Simulation summary

Formula	Symmetry	Case	Functional	Result
monoclinic NaSbH2Cl8	C2/m	-	r2SCAN+rVV10	main component Vzz of the EFG tensor at Na -0.44 ×10²¹ V/m²; Na quadrupolar asymmetry parameter ηQ 0.05; Na quadrupolar coupling magnitude 1.12 MHz; maximum sodium nuclear quadrupole resonance (NQR) frequency 0.559 MHz; main component Vzz of the EFG tensor at Sb -4.01 ×10²¹ V/m²; Sb quadrupolar asymmetry parameter ηQ 0.04
hexagonal TmRhSn	P-62m	-	DFT (r2SCAN)	elastic constant C11 194 GPa; elastic constant C12 87.6 GPa; elastic constant C13 100 GPa; elastic constant C33 140 GPa; elastic constant C44 58.9 GPa
orthorhombic Y4IrSi3	Pmm2	-	DFT (r2SCAN)	hydrostatic bulk modulus 95.1 GPa
orthorhombic HfMoN2	Pnma	-	DFT (PBEsol)	bulk modulus B0 313 GPa
double perovskite Ba2MgMoO6	-	for T = 600 K	DFT (r2SCAN)	phonon thermal conductivity (κph) 3.5 W/(m·K); isotope-pure lattice thermal conductivity (LTC) 3.6 W/(m·K); lattice contribution to the thermal conductivity with 100 nm grains 2.8 W/(m·K); thermal diffusivity α (lattice only) 1.2 mm²/s; isochoric volumetric heat capacity 2.93 MJ/(m³ K); heat-capacity-weighted mean anharmonic linewidth relative to frequency (%) 4.2
orthorhombic Tb3InS6	Pnnm	-	DFT (r2SCAN)	n(Tb 5d) per atom summed over filled states 1.8; n(In 5s) per atom summed over filled states 0.9; barycentre of the filled part of the In 5s band referenced to the valence band edge Ev -6.25 eV; n(In 5p) per atom summed over filled states 1.6; n(S 3p) per atom summed over filled states 4.7; barycentre of the filled part of the S 3p band referenced to the valence band edge Ev -2.28 eV
α-Al2O3	R-3c	Si on Al's site next to Zr on Al's site	hybrid DFT (HSE06)	complex binding energy for Fermi energy at the valence band edge (energy released on pairing) -0.35 eV; complex binding energy for Fermi energy at mid-gap (energy released on pairing) -0.35 eV; complex binding energy for neutral pair from neutral constituents (energy released on pairing) 2.64 eV
Ca4AuIn	P21/m	-	DFT (r2SCAN)	formation enthalpy -0.51 eV/atom
Cs2KCuF6	Fm-3m	-	MACE-MPA-0 (machine-learned potential)	volume 19.0 Å3/atom
tetragonal Sr10Bi4O3	I4/mmm	-	r2SCAN+rVV10	reflectivity (450 nm) 32 %; reflectivity (550 nm) 25 %; reflectivity (633 nm) 16 %; reflectivity (650 nm) 14 %
tetragonal InPbTe2	P4/mmm	-	SCAN	density of states within about 0.2 eV of the Fermi energy 0.392 states/eV per atom
NbIrGe	Pnma	-	DFT (r2SCAN)	g(EF) 0.20 per eV per atom